DFT results

Within r2SCAN, monoclinic Ni3Sn4 [C2/m] is found to have a shortest distance from Ni to its first shell of neighbours of 2.534 Å and a longest distance from Ni to its first shell of neighbours of 2.746 Å. Cs2AgCuCl4 [Fddd] was studied in r2SCAN + SOC, where its r2SCAN gap with the coupling equals 2.25 eV. Within Boltzmann equation in r2SCAN, tetragonal Al2CS [I-42d] (temperature: 300) is found to have a mean lattice thermal conductivity in r2SCAN at 300 K of 64.6 W/(m K), a lattice thermal conductivity in its worst direction at 300 K by the Boltzmann equation in r2SCAN of 62.16 W/(m K), a ratio of the best direction's lattice thermal conductivity to the worst's at 300 K by the Boltzmann equation in r2SCAN of 1.12, a mean width of the phonons, as a share of their frequency, at 300 K by the Boltzmann equation in r2SCAN of 0.29 % and a share of the lattice thermal conductivity that is tunnelling between modes at 300 K by the Boltzmann equation in r2SCAN of 0.40 %. Within r2SCAN+rVV10, monoclinic molybdic oxide (MoO3) [Pc] is found to have a formation energy of -2.01 eV/atom. In experiments on MoO3 (molybdite, Pnma), the formation enthalpy is -745.2 kJ/mol (298 K).